Calculated properties

Crystal  Functional  Formation energy in the random phase approximation [eV atom⁻¹]  Cohesive energy in the random-phase approximation [eV atom⁻¹]
1T-germanium ditelluride  the RPA on formation and cohesion (on r²SCAN's orbitals)  0.11  2.66